formula, space group, system, theory, remark, result
CaHfO3 (calcium hafnate), "Imma, no. 74", -, r²SCAN, -, mean Bader charge on calcium atoms 1.61 e; mean Bader charge on hafnium atoms 2.69 e; mean Bader charge on oxygen atoms -1.43 e
Y6PdTe5, "C2/m, no. 12", -, r2SCAN+rVV10, -, Vzz at the Pd nucleus -5.70 ×10²¹ V/m²; Pd quadrupolar asymmetry parameter ηQ 0.72; magnitude of CQ(Pd) 90.9 MHz; highest Pd NQR frequency 25.2 MHz
CaSnF6, Fm-3m, "Sn on Ca's site, in the growth that favours it most", r2SCAN with HSE06 band edges, further charges may be stable, defect formation energy with EF halfway between the VBM and CBM -0.16 eV
SrC2O2N2 (strontium cyanate), "R3c, no. 161", "O_N, 18b site (0.04, 0.13, 0.38)", r2SCAN with HSE06 band edges, -, "PL FWHM (300 K, hole capture, initial charge -1) 1.00 eV"
InAsO4 (indium arsenate), "Cmcm, no. 63", -, Boltzmann equation in r2SCAN, -, "coherence fraction κC/(κP + κC) at 300 K from r2SCAN BTE calculations 2.39 %; κL,max/κL,min at 300 K (r2SCAN, BTE) 1.83; lattice thermal conductivity along the least conductive direction at 300 K (BTE, r2SCAN) 7.16 W/(m·K); mean phonon Γ/ω at 300 K (r2SCAN BTE) 1.71 %; κl,avg at T = 300 K (r²SCAN) 10.0 W/(m·K)"
Sr2UMgO6, "Fm-3m, no. 225", -, HSE06, -, average volume per atom 13.8 Å^3/atom
Rb6OTe2, "P-3m1, no. 164", calculated at 300 K, r2SCAN+rVV10, -, frequency ω at which the normalized cumulative κL of 100 nm grains reaches 50% 34 1/cm; frequency ω at which the normalized cumulative κL of 100 nm grains reaches 90% 82 1/cm
Ba2Cu2US5, "C2/m, no. 12", -, r²SCAN, -, U magnetic moment 1.93 μB
HfO2 (hafnia), "Pca21, no. 29", v_Hf–F_O complex, HSE06, F_O–v_Hf(+1) can rearrange into a lower defect; the host may rearrange around F_O–v_Hf(+1); F_O–v_Hf can rearrange into a lower defect; v_Hf(0) can rearrange into a lower defect; the host may rearrange around v_Hf(0); v_Hf can rearrange into a lower defect, "complex binding energy (F_O⁺ + v_Hf⁰ ⇌ (F_O–v_Hf)⁺, > 0 is attractive) 0.59 eV"
Y2AgSi3, "Fmmm, no. 69", -, r²SCAN, -, imaginary part of the interband dielectric function at 3 eV 15; imaginary part of the interband dielectric function at 5 eV 8.4
IrAl2, "Cmcm, no. 63", -, r²SCAN, -, imaginary part of the interband dielectric function at 3 eV 11; imaginary part of the interband dielectric function at 5 eV 12
Fe3Se8, R-3, -, r2SCAN+rVV10, -, maximum atomic magnetic moment μ_max 1.34 μB; saturation magnetization 0.00 T; energetic preference for ferromagnetism over the lowest-lying alternative ordering -9 meV per magnetic atom
InAlN2, "Pna21, no. 33", -, r²SCAN, -, large-polaron binding energy for holes 121 meV; electron Fröhlich polaron binding energy 43 meV
CdGeN2 (cadmium germanium nitride), "Pna21, no. 33", hole transport, r2SCAN + SOC, -, thermoelectric power (TEP) at 600 K with doping of 1e+18 per cubic centimetre 803 μV/K; thermoelectric power (TEP) at 600 K with doping of 1e+19 per cubic centimetre 605 μV/K; thermoelectric power (TEP) at 600 K with doping of 1e+20 per cubic centimetre 407 μV/K; thermoelectric power (TEP) at 600 K with doping of 1e+21 per cubic centimetre 214 μV/K
Nb2Fe3Cu, "P63/mmc, no. 194", -, r²SCAN, -, reflectivity (450 nm) 61 %; reflectivity (550 nm) 62 %; reflectivity (633 nm) 63 %; reflectivity (650 nm) 63 %
K2ZrV2O8, "P-3, no. 147", -, r²SCAN, -, mean Bader charge on potassium atoms 0.89 e; mean Bader charge on zirconium atoms 2.75 e; mean Bader charge on vanadium atoms 2.26 e; mean Bader charge on oxygen atoms -1.13 e